Simulation summary

At the DFT (r2SCAN) level, Pt3Ga on top of GaN (000-1) shows an interface energy of 0.79 J/m^2.
At the r2SCAN+rVV10 level, PbBi25MnThSe18S3 (#1) shows a formation energy of -0.42 eV per atom.
At the DFT (r2SCAN) level, LiLaMg11 (#12) shows a reflectance at a wavelength of 450 nm of 73 %, a reflectance at a wavelength of 550 nm of 72 %, a reflectance at a wavelength of 633 nm of 78 % and a reflectance at a wavelength of 650 nm of 78 %.
According to r2SCAN with HSE06 band edges, a N monovacancy in Ca5Si2N6 (#12) (site 4i at 0.36 0 0.07, in the growth that favours it most) (remark: further charges may be stable) has a defect formation energy E^f for a mid-gap Fermi level of 0.68 eV.